Calculated properties

At the r2SCAN level, the chromium palladium arsenide CrPd5As (P4/mmm) shows a shear modulus of 58.7 GPa, a Young's modulus of 157 GPa, a Poisson ratio (ν) of 0.34, a theoretical density of 10 g/cm³, a bulk modulus −V(∂P/∂V) of 160 GPa and an elastic anisotropy index Aᵁ of 0.32.
At the r2SCAN level, full-Heusler LuNi2Sn shows a shear modulus of 46.1 GPa, a Young's modulus of 124 GPa, a Poisson ratio (ν) of 0.34, a theoretical density of 10.7 g/cm³, a bulk modulus −V(∂P/∂V) of 132 GPa and an elastic anisotropy index Aᵁ of 0.03.
At the r2SCAN level, V6PtAl (Pm-3) shows a shear modulus of 102 GPa, a Young's modulus of 257 GPa, a Poisson ratio (ν) of 0.26, a theoretical density of 8.04 g/cm³ and a bulk modulus −V(∂P/∂V) of 178 GPa.
At the r2SCAN level, the rubidium silver selenide RbAg3Se2 (C2/m) shows a shear modulus of 12.3 GPa, a Young's modulus of 32.7 GPa, a Poisson ratio (ν) of 0.33, a theoretical density of 6.24 g/cm³, a bulk modulus −V(∂P/∂V) of 32.1 GPa and an elastic anisotropy index Aᵁ of 1.6.
According to r2SCAN, Pd8Ge2As (C2/m) has a shear modulus of 32.8 GPa, a Young's modulus of 92.0 GPa, a Poisson ratio (ν) of 0.40, a theoretical density of 10.6 g/cm³, a bulk modulus −V(∂P/∂V) of 158 GPa and an elastic anisotropy index Aᵁ of 1.4.
At the r2SCAN level, YRh2Ga2 intermetallic (P4/nmm) shows a shear modulus of 29.8 GPa, a Young's modulus of 83.4 GPa, a Poisson ratio (ν) of 0.40, a theoretical density of 8.13 g/cm³, a bulk modulus −V(∂P/∂V) of 137 GPa and an elastic anisotropy index Aᵁ of 0.19.
According to r2SCAN, SrLa3Mn3AlSi4B12 (P1) has a shear modulus of 94 GPa and a Young's modulus of 224 GPa.
At the r2SCAN level, V2Ru3Pt3 intermetallic (Pmmm) shows a shear modulus of 182 GPa, a Young's modulus of 453 GPa, a Poisson ratio (ν) of 0.24, a theoretical density of 14.8 g/cm³, a bulk modulus −V(∂P/∂V) of 296 GPa and an elastic anisotropy index Aᵁ of 0.39.
According to r2SCAN, ordered Sn0.5Ge0.5Se (Cm) has a shear modulus of 19 GPa and a Young's modulus of 48 GPa.
According to r2SCAN, ordered YGe0.5Si0.5 (Amm2) has a shear modulus of 65.9 GPa, a Young's modulus of 159 GPa, a Poisson ratio (ν) of 0.20, a theoretical density of 5.21 g/cm³, a bulk modulus −V(∂P/∂V) of 89.2 GPa and an elastic anisotropy index Aᵁ of 0.49.
According to r2SCAN, Cr2VBO6 (Pnma) has a shear modulus of 116 GPa and a Young's modulus of 296 GPa.
At the r2SCAN level, B46C13 (P1) shows a shear modulus of 227 GPa and a Young's modulus of 524 GPa.